compound	method	remark	result
I-42d MgGeAs2(110) on P42/mnm GeO2(100)	r2SCAN+rVV10 with HSE06 band edges	-	VBO (MgGeAs2 relative to GeO2) 2.74 eV; CBO (MgGeAs2 relative to GeO2) 0.500 eV
orthorhombic Mg2SiO4(010)/tetragonal SnO2(100), lattice match 2	r2SCAN+rVV10 with HSE06 band edges	-	VBO (Mg2SiO4 relative to SnO2) -0.159 eV; CBO (Mg2SiO4 relative to SnO2) 3.77 eV
fluorite CaF2(111)/zircon-type ZrSiO4(100)	r2SCAN+rVV10 with HSE06 band edges	-	VBO (CaF2 relative to ZrSiO4) -1.35 eV; CBO (CaF2 relative to ZrSiO4) 1.65 eV
monoclinic LaVO4(001)/monoclinic PbTi3O7(001)	r2SCAN+rVV10 with HSE06 band edges	-	VBO (LaVO4 relative to PbTi3O7) -2.12 eV; CBO (LaVO4 relative to PbTi3O7) -0.29 eV
cubic PbSe(100)/tetragonal Ca4As2O(001)	r2SCAN+rVV10 with HSE06 band edges	-	VBO (PbSe relative to Ca4As2O) 0.67 eV
tetragonal PbTiO3(100)/monoclinic Al2O3(100)	r2SCAN+rVV10 with HSE06 band edges	-	VBO (PbTiO3 relative to Al2O3) 1.20 eV; CBO (PbTiO3 relative to Al2O3) -2.58 eV
cubic CsH(100)/cubic InSb(110)	r2SCAN+rVV10 with HSE06 band edges	-	VBO (CsH relative to InSb) -1.09 eV; CBO (CsH relative to InSb) 2.04 eV
hexagonal WSe2(0001)/cubic CsAu(110)	r2SCAN+rVV10 with HSE06 band edges	-	VBO (WSe2 relative to CsAu) -0.95 eV; CBO (WSe2 relative to CsAu) -0.60 eV
trigonal BaMg2Sb2(0001)/cubic ScF3(100)	r2SCAN+rVV10 with HSE06 band edges	-	VBO (BaMg2Sb2 relative to ScF3) 6.66 eV; CBO (BaMg2Sb2 relative to ScF3) -0.96 eV
Pnma SrCO3(101) on P21/c La2SiO5(100)	r2SCAN+rVV10 with HSE06 band edges	-	VBO (SrCO3 relative to La2SiO5) -0.56 eV; CBO (SrCO3 relative to La2SiO5) -0.40 eV
cubic LiBr(100)/rhombohedral MoS2(0001)	r2SCAN+rVV10 with HSE06 band edges	-	VBO (LiBr relative to MoS2) -1.53 eV; CBO (LiBr relative to MoS2) 3.19 eV
P42/mnm TiO2(100) on P42/mnm MnO2(100)	r2SCAN+rVV10 with HSE06 band edges	-	VBO (TiO2 relative to MnO2) 0.00902 eV; CBO (TiO2 relative to MnO2) 1.61 eV
I-4 ZnGa2Te4(100) on I-42m Cu2CdGeSe4(001)	r2SCAN+rVV10 with HSE06 band edges	-	VBO (ZnGa2Te4 relative to Cu2CdGeSe4) -1.00 eV; CBO (ZnGa2Te4 relative to Cu2CdGeSe4) -0.29 eV
tetragonal AlInAs2(100) [zincblende (110)]/cubic CuI(110)	HSE	not checked against measurements	VBO (AlInAs2 relative to CuI) 0.14 eV; CBO (AlInAs2 relative to CuI) -1.00 eV
cubic CdTe(110)/chalcopyrite ZnSnSb2(110)	r2SCAN+rVV10 with HSE06 band edges	-	VBO (CdTe relative to ZnSnSb2) -0.781 eV; CBO (CdTe relative to ZnSnSb2) 0.148 eV
cubic ErAuSn(110)/tetragonal CuGaS2(101)	r2SCAN+rVV10 with HSE06 band edges	4f levels left out	VBO (ErAuSn relative to CuGaS2) 1.25 eV; CBO (ErAuSn relative to CuGaS2) -0.908 eV